Y3CdN [Imma] was studied in DFT-r2SCAN, where its volume equals 22.3 Å³/atom.
Within DFT-r2SCAN, intermetallic Hf₂CoIr [#123] is found to have an energy of formation of -0.71 eV/atom.
CaLaF₅ (calcium lanthanum fluoride) [#15] was studied in DFT-r2SCAN, where its quadrupole coupling size (La) equals 76.9 MHz and its highest NQR line (La) equals 16.3 MHz.
Within DFT-r2SCAN, intermetallic Zr₂NbCo₂ [#71] is found to have a shear modulus of 43.4 GPa, a Young's modulus of 119 GPa, a Poisson ratio of 0.38, a density of 7.75 g/cm³, a hydrostatic bulk modulus of 160 GPa and a universal anisotropy index of 0.31.
La₄AuTe₃ (lanthanum gold telluride) [#65] was studied in DFT-HSE06, where its theoretical band gap equals 0.00 eV.
the Xe(110)/ScPtSb(110) interface was studied in r²SCAN+rVV10, where its work of separation equals 0.233 J/m², its shortest distance across equals 3.20 Å and its interface dipole equals -1.07 eV.
Within DFT-PBEsol, Ca₂Cu₂Si (calcium copper silicide) [#15] (remark: without LO-TO splitting) is found to have a top optical phonon of 298 cm-1.
K₂LiGa₃F₁₂ (potassium lithium gallium fluoride) [#166] was studied in DFT-r2SCAN, where its mean Bader charge (K) equals 0.94 e, its mean Bader charge (Li) equals 0.92 e, its mean Bader charge (Ga) equals 2.21 e and its mean Bader charge (F) equals -0.78 e.
Within DFT-HSE06, Si₂SnGe [#9] (uniaxially strained by +2% along [001]) is found to have a lowest optical phonon at the zone centre (negative if imaginary) of 80.93 cm⁻¹.
Ga₂TeSeS [#9] (at a temperature of 300 K) was studied in r²SCAN+rVV10, where its lattice thermal conductivity (a) equals 2.7 W/(m K), its lattice thermal conductivity (b) equals 2.0 W/(m K) and its lattice thermal conductivity (c) equals 3.4 W/(m K).
ZnTe(110) deposited on CuInSe₂(110) was studied in r²SCAN+rVV10 with HSE06 band edges, where its valence offset (film less substrate) equals 0.07 eV.
C₁₂H₁₄N₂O [#4] was studied in r²SCAN+rVV10, where its bulk modulus equals 12 GPa.
Within DFT-HSE06, SnWO₄ (tin tungsten oxide) [#52] is found to have an electronic permittivity of 5.90, a refractive index of 2.43, a birefringence of 0.225, a reflectance below the gap of 0.174 and an electronic polarisability of 12.2 Å³ per formula unit.
Rb3CaGe2Cl9 [P-3m1] was studied in r²SCAN+rVV10, where its electron density of states mass equals 0.61 m_e, its effective density of conduction states at 300 K equals 1.2e+19 per cm³, its distance to the next conduction band equals 0.10 eV, its hole mass equals 0.59 m_e, its hole density of states mass equals 0.55 m_e and its effective density of valence states at 300 K equals 1e+19 per cm³.
Se vacancy in ZnBe2Se3 [Cc] (site 4a at 0.14 0.1 0.39, in the growth that favours it most) was studied in r²SCAN with HSE06 band edges (remark: further charges may be stable), where its formation energy with Fermi level in mid gap equals 2.23 eV.
Within DFT-r2SCAN, intermetallic Er₂Pt [#62] is found to have a colour CIELAB (L*) of 77, a colour CIELAB (a*) of -4, a colour CIELAB (b*) of 6 and a colour CIELAB (C*) of 7.
Within r²SCAN+rVV10 with HSE06 band edges, InGaAs₂(001) [zincblende (100)] deposited on ZnSe(100), lattice match 2 (remark: not checked against measurements) is found to have a valence offset (film less substrate) of 0.66 eV and a conduction offset (film less substrate) of -1.12 eV.
Rb₂KSbSe₄ [#121] was studied in r²SCAN+rVV10 shifted to the HSE06 gap, where its refractive index at long wavelengths equals 2.16, its electronic permittivity equals 4.64, its refractive index at 589 nm equals 2.32, its birefringence at long wavelengths equals 0.011, its birefringence at 589 nm equals 0.014 and its onset of direct absorption at 1 per μm equals 2.85 eV.
Within DFT-r2SCAN, RuZn₂Si (ruthenium zinc silicide) [#194] (remark: metallic, and in good metals electrons carry most of the heat) is found to have a bulk over shear modulus of 2.52, a longitudinal sound speed of 5.53 km/s, a transverse sound speed of 2.82 km/s, a mean sound speed of 3.16 km/s, a Debye temperature of 385 K and a minimum lattice thermal conductivity of 1.0 W/(m K).
Within RPA+ on r²SCAN's orbitals, vacancy-assisted diffusion of substitutional F on O sites in ZnO (zinc oxide) (q=+3) (remark: The guest and the vacancy have formal charges of one sign, so they may repel, and be kept together only by the definition; The lowest form's or the saddle's largest moves, in the smaller cell and then in HSE06, add up to over 0.8 Å, so HSE06's value is less sure; this method missed its lab check) is found to have a migration barrier (within the (0 0 1) plane) of 1.39 eV.
Cs₃Hg₂CdF₉ (cesium mercury cadmium fluoride) [#164] was studied in DFT-r2SCAN, where its volume equals 18.8 Å³/atom.
The (10-10) surface of Sr₃Cr₂MoO₉ (strontium chromium molybdenum oxide) [#164] (outermost layer a half layer of O, subsurface SrCrO, 2 O and SrMoO, from the bulk band edges) was studied in DFT-HSE06, where its surface electron affinity equals 3.88 eV.
Y₂Ag₂Te₃Se [#8] was studied in r²SCAN+rVV10, where its electron density of states mass equals 1.0 m_e, its effective density of conduction states at 300 K equals 2.5e+19 per cm³, its distance to the next conduction band equals 0.26 eV, its hole mass equals 0.42 m_e, its hole density of states mass equals 0.41 m_e and its effective density of valence states at 300 K equals 6.5e+18 per cm³.
Within DD-RSH-CAM, an O interstitial (Oᵢ) in V₂O₅ (vanadium oxide) [#62] is found to have a transition level above valence band (0/-2) of 4.78 eV and a transition level below conduction band (0/-2) of 0.15 eV.